DFT results

With DFT-PBEsol, we obtain for FeRuO₄ (Imm2) a density of 6.470 g/cm³, a mean distance to the nearest neighbour of 1.875 Å, a lattice constant a of 6.191 Å, a lattice constant b of 6.192 Å, a lattice constant c of 5.916 Å and a mean distance from the Ru site to its 6 nearest neighbours of 1.932 Å.
With r2SCAN+rVV10, we obtain for CsPt3Ga4 (P4/mmm) a density of 9.30 g/cm³, an energy above competing phases of 120 meV/atom, a cohesive energy of 4.37 eV/atom and a states at Fermi level of 0.36 per eV per atom.
Calculations on Pd₃PtNi₆ (Cm) (Cm ordering, 36% unlike pairs) with DFT-r2SCAN yield a density of 11.41 g/cm³, a mean distance to the nearest neighbour of 2.497 Å, a lattice constant a of 15.34 Å, a lattice constant b of 5.327 Å, a lattice constant c of 6.344 Å and a β of the conventional cell of 103.5 °.
With rev-vdW-DF2, we obtain for NOCl (P21/c) a density of 1.89 g/cm³ and an energy above competing phases of 118 meV/atom.
With DFT-r2SCAN, we obtain for KNaZnIn₂O₅ (P3m1) a density of 5.54 g/cm³, an energy above competing phases of 14 meV/atom and a cohesive energy of 4.03 eV/atom.
With r2SCAN+rVV10, we obtain for cesium monouranate (Pnma) a density of 6.21 g/cm³, an energy above competing phases of 179 meV/atom and a cohesive energy of 5.42 eV/atom. Measurements on Cs2UO4 (tetragonal, I4/mmm) find a density of 6.6 g/cm³ (298 K).
With r2SCAN+rVV10, we obtain for melt-quenched amorphous germanium-arsenic-tellurium (13 at.% Ge, 24 at.% As and 63 at.% Te) (remark: a learned potential made the glass) a density of 5.321 g/cm³, a Young's modulus of 18.934 GPa, a mean coordination of 2.563, a mean bond length of 2.654 Å and a formation energy of 0.090 eV/atom.
With r2SCAN+rVV10, we obtain for melt-quenched amorphous Hf₁₆.₇Zr₁₀.₃Si₆.₃O₆₆.₇ (remark: a learned potential made the glass) a density of 6.935 g/cm³, a Young's modulus of 140 GPa, a mean coordination of the cations of 5.99, a mean bond length of 2.054 Å and a formation energy of -3.56 eV/atom.